Simulation summary

With PET-OMat-S+D3(BJ) (machine-learned potential), we obtain for Zn<sub>5</sub>S<sub>2</sub>SeTe<sub>2</sub> (#44) a unit-cell volume of 467.8 Å³ and a number of formula units Z of 2. Calculations on Sn<sub>2</sub>CaSrO<sub>6</sub> (#31) with DFT (PBEsol) yield a unit-cell volume of 257.5 Å³, a number of atoms in the cell of 20 and a volume per atom of 12.87 Å³.